Simulation summary

r2SCAN+rVV10 gives RbRaBi (P6_3/mmc) a ΔHf of -0.85 eV atom⁻¹.